Simulation summary

r2SCAN gives TiMn3Cu2S8 (space group R-3m) a mean Bader charge (Cu) of 0.63 e, a mean Bader charge (Mn) of 1.34 e, a mean Bader charge (Ti) of 1.85 e and a mean Bader charge (S) of -0.89 e.
r2SCAN gives Au2Rh2La3Ge4 (space group Immm) a mean Bader charge (La) of 1.61 e, a mean Bader charge (Rh) of -0.67 e, a mean Bader charge (Au) of -1.14 e and a mean Bader charge (Ge) of -0.30 e.
r2SCAN+rVV10 gives Y2La2O (space group P4/mmm) a mean Bader charge (La) of 0.42 e, a mean Bader charge (Y) of 0.33 e and a mean Bader charge (O) of -1.50 e.
r2SCAN+rVV10 predicts that NpK2Br6 (space group P-31m) has a mean Bader charge (K) of 0.85 e, a mean Bader charge (Np) of 2.15 e and a mean Bader charge (Br) of -0.64 e.
r2SCAN+rVV10 gives C24H27N3O8SZn (space group P1) a mean Bader charge (N) of -1.38 e, a mean Bader charge (H) of 0.17 e, a mean Bader charge (Zn) of 1.37 e, a mean Bader charge (C) of 0.22 e, a mean Bader charge (O) of -1.31 e and a mean Bader charge (S) of 3.22 e.
r2SCAN predicts that Cu6GeWS8 (space group P63mc) has a mean Bader charge (Cu) of 0.54 e, a mean Bader charge (Ge) of 1.36 e, a mean Bader charge (W) of 1.55 e and a mean Bader charge (S) of -0.77 e.
r2SCAN+U predicts that ZnScCrO4 (space group Imma) has a mean Bader charge (Zn) of 1.34 e, a mean Bader charge (Sc) of 2.07 e, a mean Bader charge (Cr) of 1.84 e and a mean Bader charge (O) of -1.31 e.
r2SCAN gives Cu5Ti (space group Cmmm) a mean Bader charge (Ti) of 1.44 e and a mean Bader charge (Cu) of -0.29 e.